Calculations on Ag3 Au1 Ba2 Ga4 in P-4m2 with r2SCAN meta-GGA (remark: metallic, and in good metals electrons carry most of the heat) yield a bulk over shear modulus of 3.71, a longitudinal sound speed of 3.17 km/s, a transverse sound speed of 1.41 km/s, a mean sound speed of 1.59 km/s, a Debye temperature of 166 K and a minimum lattice thermal conductivity of 0.41 W/(m K). With r2SCAN meta-GGA, we obtain for Ca8 Rh1 Sn2 in C2/m a states at the Fermi level of 0.47 per eV per atom. With r²SCAN + SOC, we obtain for Mg6 Si1 Sn2 in Immm (remark: The undoped crystal's own electrons and holes change the coefficient by 10 μV/K or more up to 10¹⁸ per cm³ at 300 K, up to 10¹⁹ at 600 K and up to 10²⁰ at 900 K, and the second set's often at heavier doping and lower temperature too. Those values, of which some even have their sign reversed, hang on the gap, and on giving electrons and holes the same relaxation time. r2SCAN usually makes a gap too narrow. HSE06 gives these bands a gap of 0.26 eV) a undoped Seebeck coefficient (a, 300 K) of -122 μV/K, a undoped Seebeck coefficient (a, 600 K) of -87 μV/K, a undoped Seebeck coefficient (a, 900 K) of -79 μV/K, a undoped Seebeck coefficient (b, 300 K) of -30 μV/K, a undoped Seebeck coefficient (b, 600 K) of -109 μV/K and a undoped Seebeck coefficient (b, 900 K) of -109 μV/K. With r2SCAN meta-GGA, we obtain for Ni5Zn2Al in I4/mmm a bulk modulus of 185 GPa.